Computed values

Within DFT-r2SCAN, Sc2HfN2 (R-3m) is found to have a total magnetic moment per formula unit of 0.00 μB.

Within DFT-HSE06, TaMgNdCaO6 (Pc) (remark: 4f moments left out) is found to have a total magnetic moment of 0.00 μB per formula unit.

Within DFT-PBEsol, SnCoAu2 (P4/mmm) (remark: another spin order may be lower) is found to have a net magnetic moment of 1.53 μB per formula unit.

CuPa (Pm-3m) was studied in DFT-r2SCAN, where its total spin moment equals 0.00 μB/formula unit.

Within r²SCAN+rVV10, In2ThI6 (P21/c) is found to have a total spin moment of 0.00 μB per formula unit.

Within DFT-r2SCAN, MoHfB (Cmcm) is found to have a magnetic moment per formula unit of 0.00 μB.

Within r²SCAN+U, MnZnMg30O32 (P4/mmm) is found to have a total spin moment of 5.00 μB/formula unit.

Within r²SCAN+rVV10, NaBa2La5Zn18Si6 (P4/mmm) is found to have a net magnetic moment of 0.00 μB/formula unit.

Within r²SCAN0, MgCN2 (magnesium cyanamide) (R-3m) is found to have a net moment per formula unit of 0.00 μB.

Within r²SCAN+rVV10, MoFe2 (P6_3/mmc) is found to have a total magnetic moment per formula unit of 4.54 μB.

MnCuO3 (P-1) was studied in r²SCAN+U, where its magnetic moment equals 2.0 μB per formula unit.

Within DFT-r2SCAN, AgNi2Y4 (Cc) is found to have a net magnetic moment of 0.00 μB/formula unit.

Within DFT-r2SCAN, V11MnN6H2 (Pm) (remark: the magnetic order is undecided) is found to have a magnetic moment of 3.0 μB per formula unit.

Within r²SCAN+D4, PNH2Br3 (P-1) is found to have a total magnetic moment of 0.00 μB/formula unit.

TaZn2N3 (Imm2) was studied in DFT-r2SCAN, where its net magnetisation per formula unit equals 0.00 μ_B.

V3Sc2Ag3O12 (Ia-3d) was studied in DFT-r2SCAN, where its total spin moment per formula unit equals 0.00 μB.

ScPtZn2 (Fm-3m) was studied in DFT-r2SCAN, where its net magnetic moment equals 0.00 μB per formula unit.

SnBeLiF5 (C2/m) was studied in r²SCAN+rVV10, where its total magnetic moment equals 0.00 μB/formula unit.

Ni4Fe5Mn (Pmmm) was studied in DFT-r2SCAN (remark: another spin order may be lower), where its total magnetic moment equals 20.56 μB per formula unit.

Within DFT-r2SCAN, WC-type TaC (P-6m2) is found to have a magnetic moment of 0.7 μB per formula unit.

Within r²SCAN+rVV10, Mg2TeSe (P-6m2) is found to have a magnetic moment per formula unit of 0.00 μB.

NaHSe (sodium hydrogen selenide) (Ama2) was studied in DFT-r2SCAN, where its net moment per formula unit equals 0.00 μB.

La2GeBr2 (P-3m1) was studied in r²SCAN+D4, where its total spin moment equals 0.00 μB per formula unit.

Pd2IrMn2 (Cmmm) was studied in DFT-r2SCAN (remark: the magnetic order is undecided), where its total magnetic moment equals 0.57 μB per formula unit.

Within DFT-r2SCAN, TiCuLaSrO6 (F-43m) is found to have a magnetic moment per formula unit of 0.00 μB.

RuGaO4 (I4_1md) was studied in DFT-r2SCAN, where its net moment per formula unit equals 0.00 μB.

Within DFT-PBE, Al3NiPtCo (C2/m) (remark: another spin order may be lower) is found to have a total spin moment of 0.55 μB/formula unit.

NiCd4O5 (C2/m) was studied in r²SCAN+U, where its net magnetic moment equals 0.00 μB per formula unit.

PaCaCl6 (C2/m) was studied in r²SCAN+rVV10, where its magnetic moment equals 1.00 μB per formula unit.

TiV2N3 (Immm) was studied in DFT-r2SCAN, where its magnetic moment equals 0.00 μB per formula unit.

Within r²SCAN+rVV10, Ga2MgTe4 (Pc) is found to have a magnetic moment per formula unit of 0.00 μB.

Ta4Ge (P2) was studied in DFT-r2SCAN, where its magnetic moment per formula unit equals 0.00 μB.